Computed values

HfTi2SiO8 (space group C2/m) was studied in PBEsol, where its unit cell volume (Z = 2) equals 245.3 Å³ and its volume per atom equals 10.22 Å³. FeSeO4 (iron(II) selenate) (space group Pmn2_1) was studied in r2SCAN (remark: not the ground state), where its unit cell volume (12 atoms) equals 143.8 Å³. W2NbAl5 (space group I4/mmm) was studied in PBEsol, where its unit cell volume (Z = 2) equals 246.4 Å³. Cs2AuF5 (space group P4/mmm) was studied in r2SCAN+rVV10, where its unit cell volume equals 175.4 Å³ and its number of atoms in the cell equals 8. Within r2SCAN+U, Mn3O4(OH)2 (space group C2) is found to have a unit cell volume (Z = 2) of 191.2 Å³. Within AM05, MgZnO2 (space group R-3m) is found to have a unit cell volume (hexagonal axes, 12 atoms) of 115.0 Å³. Pt (platinum) (space group R-3m) was studied in SOGGA, where its unit cell volume (hexagonal axes, 9 atoms) equals 133.9 Å³ and its volume per atom equals 14.88 Å³. MoSi2-type Ti2Pd was studied in r2SCAN, where its unit cell volume equals 95.58 Å³, its number of formula units Z equals 2 and its volume per atom equals 15.93 Å³. YMn2Si2 (space group Fmmm) was studied in r2SCAN+rVV10, where its unit cell volume equals 313.7 Å³, its number of atoms in the cell equals 20 and its volume per atom equals 15.68 Å³. Within MACE-MPA-0 (machine-learned potential), Rb5Cl3Br2 (space group Immm) is found to have a unit cell volume (20 atoms) of 783.9 Å³. Eu2ErTaO6 (space group Fm-3m) was studied in PBE+U, where its unit cell volume equals 586.0 Å³, its number of atoms in the cell equals 40 and its volume per atom equals 14.65 Å³. Within r2SCAN, BiP5 (space group P21) is found to have a unit cell volume (Z = 2) of 269.9 Å³. Within PET-OMat-S (machine-learned potential), Ru3MnO8 (space group C2/m) is found to have a unit cell volume of 256.3 Å³ and a number of formula units Z of 2. PbZnTe2 (space group R-3m) was studied in r2SCAN, where its unit cell volume (hexagonal axes) equals 345.4 Å³ and its number of formula units Z equals 3. Within rVV10, NbOBr2I (space group C2/m) is found to have a unit cell volume of 558.6 Å³, a number of formula units Z of 4 and a volume per atom of 27.93 Å³. BaSnO2 (space group P4mm) was studied in PBE, where its unit cell volume (4 atoms) equals 77.57 Å³. Mg2Zn2STe3 (space group R3m) was studied in PET-OMat-S (machine-learned potential), where its unit cell volume (hexagonal axes) equals 705.9 Å³ and its number of formula units Z equals 3. Within revPBE, Ni (nickel) (space group Fm-3m) is found to have a unit cell volume (4 atoms) of 44.40 Å³. Ce2Ag2O2TeS (space group Imma) was studied in MACE-MPA-0 (machine-learned potential), where its unit cell volume (Z = 4) equals 639.2 Å³ and its volume per atom equals 19.98 Å³. BaMgTe2 (space group Cmcm) was studied in HSE06, where its unit cell volume (16 atoms) equals 588.9 Å³. Within PBEsol, WMo5N3 (space group P3m1) is found to have a unit cell volume (Z = 1) of 106.0 Å³. ScZn2Ga (space group Cm) was studied in r2SCAN, where its unit cell volume equals 2418 Å³ and its number of formula units Z equals 36. CuCNSe (space group R3m) was studied in PBEsol, where its unit cell volume (hexagonal axes) equals 230.7 Å³, its number of atoms in the cell equals 12 and its volume per atom equals 19.22 Å³. Li4CrMn2P3 (space group Cmme) was studied in r2SCAN, where its unit cell volume (40 atoms) equals 594.8 Å³ and its volume per atom equals 14.87 Å³. IrAgIn4 (space group I4/mcm) was studied in r2SCAN, where its unit cell volume equals 508.8 Å³ and its number of atoms in the cell equals 24. polar corundum GaFeO3 was studied in PBEsol (remark: not the ground state), where its unit cell volume (hexagonal axes, 30 atoms) equals 299.3 Å³. Within SCAN+rVV10, NaAlGeO4 (space group I-4) is found to have a unit cell volume (Z = 2) of 191.3 Å³. Fe2CuNi (space group P3m1) was studied in MACE-MPA-0 (machine-learned potential), where its unit cell volume (Z = 1) equals 47.39 Å³. NaAgGaAlO4 (space group I-4) was studied in PBEsol, where its unit cell volume equals 205.2 Å³ and its number of atoms in the cell equals 16. Within N12, Zr3CoAu5Al3 (space group Imm2) is found to have a unit cell volume (24 atoms) of 410.8 Å³. Within revTPSS, sulvanite copper niobium sulfide is found to have a unit cell volume of 162.4 Å³, a number of atoms in the cell of 8 and a volume per atom of 20.30 Å³. Within PBEsol, D03 Cu3Al is found to have a unit cell volume (16 atoms) of 191.9 Å³.